{"compound": "ordered AlSb0.25As0.75", "space_group": "P3m1, trigonal", "method": "PET-OMat-S (machine-learned potential)", "unit-cell volume [Å³]": 201.1, "number of atoms in the cell": 8}
{"compound": "ScCoTe", "space_group": "P42/mmc", "method": "PBEsol", "unit-cell volume [Å³]": 113.1, "number of atoms in the cell": 6}
{"compound": "Rh2Pd2CsO8", "space_group": "P2_1/m, monoclinic", "method": "r²SCAN", "unit-cell volume [Å³]": 457.6, "number of atoms in the cell": 26, "volume per atom [Å³]": 17.60}
{"compound": "aluminum arsenide (AlAs)", "space_group": "C2/m, monoclinic", "method": "LDA", "unit-cell volume [Å³]": 185.0, "number of formula units Z": 4}
{"compound": "Laves phase Bi2Cs", "method": "r²SCAN+rVV10", "unit-cell volume [Å³]": 909.4, "number of atoms in the cell": 24, "volume per atom [Å³]": 37.89}
{"compound": "Pb3SnS4", "space_group": "P4/mmm", "method": "optB88-vdW", "unit-cell volume [Å³]": 211.7, "number of formula units Z": 1}
{"compound": "Al5Cu2NiIr2", "space_group": "Amm2, orthorhombic", "method": "r²SCAN", "unit-cell volume (Z = 2) [Å³]": 258.6, "volume per atom [Å³]": 12.93}
{"compound": "MgSO4·H2O", "space_group": "C2/c", "method": "r²SCAN+rVV10", "unit-cell volume [Å³]": 348.5, "number of formula units Z": 4}
{"compound": "ReMo4NbSi2", "space_group": "P-4m2, tetragonal", "method": "r²SCAN", "unit-cell volume [Å³]": 117.9, "number of atoms in the cell": 8}
{"compound": "Pt2Ti5C3", "space_group": "R-3m, rhombohedral", "method": "r²SCAN", "unit-cell volume (hexagonal axes, Z = 3) [Å³]": 375.3}
{"compound": "Bi2Pb4Se7", "space_group": "R-3m, rhombohedral", "method": "r²SCAN+rVV10", "unit-cell volume (hexagonal axes) [Å³]": 1132, "number of formula units Z": 3}
{"compound": "Pd2CaPSi", "space_group": "I4mm, tetragonal", "method": "r²SCAN", "unit-cell volume (Z = 2) [Å³]": 169.3}
{"compound": "C14H16MnN2O6", "space_group": "P21/c", "method": "r²SCAN+rVV10", "unit-cell volume [Å³]": 714.5, "number of atoms in the cell": 78}
{"compound": "hexagonal-diamond germanium", "space_group": "P6_3/mmc, hexagonal", "method": "r²SCAN", "unit-cell volume (4 atoms) [Å³]": 91.48}
{"compound": "Zr6CN5", "space_group": "P-3m1, trigonal", "method": "PET-MAD-S 1.6 (machine-learned potential)", "unit-cell volume [Å³]": 147.9, "number of formula units Z": 1, "volume per atom [Å³]": 12.32}
{"compound": "Ga4RbCs3S8", "space_group": "C2, monoclinic", "method": "PBE+D3", "unit-cell volume [Å³]": 1006, "number of formula units Z": 2}
{"compound": "PbSn3Pd2", "space_group": "Pn-3m, cubic", "method": "PET-OMat-S (machine-learned potential)", "unit-cell volume (Z = 2) [Å³]": 291.0, "volume per atom [Å³]": 24.25}
{"compound": "ordered Mg0.5Zn0.5PbTe2", "space_group": "Pmm2, orthorhombic", "method": "r²SCAN", "unit-cell volume [Å³]": 309.1, "number of atoms in the cell": 8}
{"compound": "WHfC2", "space_group": "Pmm2, orthorhombic", "method": "r²SCAN", "unit-cell volume [Å³]": 46.56, "number of formula units Z": 1}
{"compound": "Pd5Au", "space_group": "C2/m", "method": "MACE-MPA-0 (machine-learned potential)", "unit-cell volume [Å³]": 191.3, "number of atoms in the cell": 12}
{"compound": "CrHfAs2", "space_group": "P-3m1", "method": "N12", "unit-cell volume [Å³]": 67.15, "number of atoms in the cell": 4}
{"compound": "HfTiFe2H2", "space_group": "Amm2", "method": "MACE-MPA-0 (machine-learned potential)", "unit-cell volume [Å³]": 121.9, "number of atoms in the cell": 12, "volume per atom [Å³]": 10.15}
{"compound": "Hf2MgSi2", "space_group": "Immm", "method": "r²SCAN", "unit-cell volume [Å³]": 173.8, "number of formula units Z": 2}
{"compound": "NiAs-type titanium monoantimonide", "method": "rSCAN", "unit-cell volume (4 atoms) [Å³]": 87.62}